Simulation summary

- K2SnO3 (potassium metastannate) (space group No. 62): DFT-r2SCAN cell volume (24 atoms) 418.8 Å³, volume per atom 17.45 Å³
- NiGe (nickel monogermanide) (space group No. 198): rMS-RPBEl cell volume (Z = 4) 101.9 Å³
- LaAgSe2O8 (space group No. 164): SevenNet-0 (machine-learned potential) cell volume (12 atoms) 207.6 Å³, volume per atom 17.30 Å³
- RbBSe3 (space group No. 14): DFT-r2SCAN cell volume 553.8 Å³, number of formula units Z 4
- Zr4TiNb3Ge4 (space group No. 121): AM05 cell volume 434.8 Å³, number of formula units Z 2
- IrCu (space group No. 123): DFT (LDA) cell volume (Z = 1) 25.10 Å³
- GaNb3O9 (space group No. 26): DFT-r2SCAN cell volume (Z = 2) 314.1 Å³
- CaSnTeO6 (space group No. 149): MACE-MPA-0+D3(BJ) (machine-learned potential) cell volume 122.7 Å³, number of formula units Z 1
- Ca3Pd2Bi3 (space group Cmcm): DFT-r2SCAN cell volume 844.2 Å³, number of formula units Z 4
- Y4(Te4O10)(SO4)4 (space group No. 2): DFT-r2SCAN cell volume (Z = 1) 574.6 Å³
- HfAgSn2 (space group No. 123): DFT (LDA) cell volume 80.44 Å³, number of formula units Z 1
- α-MoSi2 (space group I4/mmm): DFT-PBEsol cell volume 79.72 Å³, number of atoms in the cell 6
- CaPb3I8 (space group P-3m1): r2SCAN+rVV10 cell volume (Z = 1) 503.1 Å³
- SnSi3 (space group No. 160): PET-MAD-S 1.6 (machine-learned potential) cell volume (hexagonal axes) 565.4 Å³, number of formula units Z 6
- EuO (europous oxide) (space group No. 225): MACE-MPA-0 (a learned potential that was trained on PBE), at its own relaxed structure and not DFT's cell volume 131.3 Å³, number of formula units Z 4
- Rh3Sn2Ge (space group P-62m): DFT-r2SCAN cell volume 112.2 Å³, number of atoms in the cell 6
- rock-salt YSb (space group Fm-3m): r2SCAN+rVV10, at 300 K with vibrations cell volume 238.7 Å³, number of atoms in the cell 8
- A15 Cr3Rh (space group Pm-3n): r2SCAN-L cell volume 97.24 Å³, number of formula units Z 2
- LiInO2 (lithium indate) (space group No. 33): DFT-r2SCAN cell volume 203.7 Å³, number of formula units Z 4
- La2MnPdO6 (space group No. 14): DFT-r2SCAN cell volume 250.8 Å³, number of atoms in the cell 20
- L21 NbNi2Sn: DFT (LDA) cell volume 223.6 Å³, number of formula units Z 4
- rhombohedral perovskite potassium metaniobate: mBEEF cell volume (hexagonal axes, Z = 3) 200.6 Å³
- HfTiAl4 (space group F-43m): PET-MAD-S 1.6 (machine-learned potential) cell volume 393.6 Å³, number of atoms in the cell 24
- LuCuNiGe2 (space group I-4m2): SCAN+rVV10 cell volume (Z = 2) 153.1 Å³
- NbCr6Mo (space group P4/mmm): DFT-r2SCAN cell volume 101.1 Å³, number of formula units Z 1
- delafossite copper(I) gallium oxide: r2SCAN+rVV10 cell volume (hexagonal axes) 129.5 Å³, number of formula units Z 3, volume per atom 10.79 Å³
- Mn3O2(TeO3)2 (space group No. 15): r2SCAN+U+rVV10 cell volume 704.6 Å³, number of atoms in the cell 52
- HfBeBi (space group No. 129): r2SCAN+rVV10 cell volume (6 atoms) 120.8 Å³, volume per atom 20.14 Å³
- TiAg6Al5 (space group Cmmm): PET-OMat-S (machine-learned potential) cell volume 405.3 Å³, number of formula units Z 2
- Au2RuTe3 (space group No. 162): r2SCAN+rVV10 cell volume 273.6 Å³, number of formula units Z 2
- Al2GeSiO7 (space group No. 8): rigid-ion Morse (force field) cell volume 226.4 Å³, number of formula units Z 2
- Fe5Co (space group No. 123): DFT-r2SCAN cell volume 69.42 Å³, number of atoms in the cell 6